Calculated properties

tetragonal Sn4In3ZnBa2 [P-4m2, No. 115] by r²SCAN → electrons per atom (filled shells, In 5p) 2.2, band centre from the Fermi level (filled shells, In 5p) -3.72 eV, electrons per atom (filled shells, Sn 5s) 1.5, band centre from the Fermi level (filled shells, Sn 5s) -7.42 eV, electrons per atom (filled shells, Sn 5p) 3.1, band centre from the Fermi level (filled shells, Sn 5p) -2.78 eV